Simulation summary

When Cu5Au2Al2 (C2/m, No. 12) is calculated with r2SCAN, the width of hyperbolic range is 0.00 eV and the mean interband ε2 from 800 to 2500 nm is 43. When NaGeO6I (P312) is calculated with LDA, the volume is 12.4 Å³/atom.